Calculated properties

DFT-r2SCAN run on Na9Be3B10O21(BO3) (space group R3) (remark: without LO-TO splitting) finished: highest-frequency Γ mode without LO–TO splitting = 1439 cm⁻¹
r2SCAN + SOC run on VFeCo2 (space group P4/mmm) finished: V orbital magnetic moment (spin quantization axis along c) = -0.021 μ_B, Co orbital magnetic moment (spin quantization axis along c) = 0.055 μ_B, orbital moment per V atom (M ∥ a) = -0.019 μ_B, orbital moment per Co atom (M ∥ a) = 0.050 μ_B
DFT-r2SCAN run on LaSbO4 (space group C2/c) finished: Pugh ratio (K/G) = 2.09, longitudinal sound velocity vL = 5.87 km/s, shear-wave speed cs = 3.17 km/s, average sound velocity = 3.54 km/s, Debye temperature = 438 K, minimum lattice thermal conductivity = 1.2 W m⁻¹ K⁻¹
DFT-HSE06 run on RuIr3 (space group P-6m2) (remark: doubtful: it includes the strain energy of another functional's geometry) finished: E_f = 0.05 eV per atom
DFT-r2SCAN run on Cs5AuSOSe (space group P4mm) finished: density ρ = 4.144 g/cm^3, average nearest-neighbor distance = 2.836 angstrom, lattice parameter a = 6.114 angstrom, c-axis length = 10.60 angstrom, average O nearest-neighbor distance = 2.014 angstrom, average S nearest-neighbor distance = 2.274 angstrom
r2SCAN + SOC run on BiTaF8 (space group P21/m), free holes (remark: The holes are so heavy that they may hop rather than move in bands, which the calculation assumes) finished: Seebeck coefficient S at T = 300 K and doping concentration 1e+18 cm⁻³ = 741 uV/K, Seebeck coefficient S at T = 300 K and doping concentration 1e+19 cm⁻³ = 543 uV/K, Seebeck coefficient S at T = 300 K and doping concentration 1e+20 cm⁻³ = 345 uV/K, Seebeck coefficient S at T = 300 K and doping concentration 1e+21 cm⁻³ = 156 uV/K
r2SCAN+rVV10 run on magnesium selenide (100) [Fm-3m]/Ba2NF (10-14) [R-3m] junction finished: work of separation = 0.987 J m⁻², shortest distance across the interface = 2.13 angstrom, interfacial dipole = 2.81 eV
DFT-r2SCAN run on MgAu2ZnGa (space group P3m1) finished: CIE 1976 lightness = 79, CIELAB a* = 3, b* value = -5, CIELAB chroma C* = 5
DFT-PBEsol run on BeZnS2(11-20) (space group Cm), film 7.2 angstroms in thickness finished: surface ionization potential = 6.31 eV
rVV10 run on AcFBrI (space group R3m), 2D sheet, N = 2 layers finished: cleavage energy Ecl = 0.26 J m⁻²
DFT-HSE06 run on HfNbInAl (space group P4mm) finished: calculated band gap Eg = 0.00 eV
DFT-PBEsol run on Zr2N(105) (space group I41/amd) finished: workfunction = 2.91 eV